Simulation summary

Within HSE06, the sodium aluminum oxide NaAlO2 (I-42d, tetragonal) is found to have a cell volume (Z = 4) of 195.3 Å³ and a volume per atom of 12.21 Å³. Within rev-vdW-DF2, WMoS4 (Pmmn) is found to have a unit cell volume of 215.5 Å³ and a number of formula units Z of 2. Within r2SCAN, intermetallic La2In (P-6m2, hexagonal) is found to have a volume of the unit cell of 199.7 Å³, a number of atoms in the cell of 6 and a volume per atom of 33.28 Å³. Within r2SCAN, rhombohedral perovskite AlLaO3 is found to have a unit cell volume (hexagonal axes) of 326.4 Å³ and a number of atoms in the cell of 30. MgAlO(PO4) (Pnnm) was studied in r2SCAN, where its unit-cell volume (32 atoms) equals 366.7 Å³. Within SevenNet-0 (machine-learned potential), AgNaTe2O7 (Imma, orthorhombic) is found to have a cell volume V (Z = 4) of 581.6 Å³. Within HSE06, intermetallic UAu4Al (F-43m, cubic) is found to have a conventional cell volume of 480.8 Å³ and a number of formula units Z of 4. the cadmium mercury zinc telluride CdHg3Zn2Te6 (P3m1, trigonal) was studied in Stillinger-Weber (force field), where its cell volume V (Z = 1) equals 381.7 Å³. the titanium tin selenide Ti3SnSe8 (P-3m1, trigonal) was studied in PBE+D3(BJ), where its unit-cell volume (12 atoms) equals 264.9 Å³ and its volume per atom equals 22.08 Å³. Si3N4 (P2/m, monoclinic) was studied in r2SCAN, where its cell volume V (Z = 4) equals 327.0 Å³. Zn3Be2S4Se (I-4m2, tetragonal) was studied in PET-MAD-S 1.6 (machine-learned potential), where its volume of the conventional unit cell (Z = 2) equals 360.5 Å³ and its volume per atom equals 18.02 Å³. the zirconium tin selenide ZrSn2Se6 (C2/m, monoclinic) was studied in optB88-vdW, where its unit cell volume equals 490.3 Å³ and its number of atoms in the cell equals 18.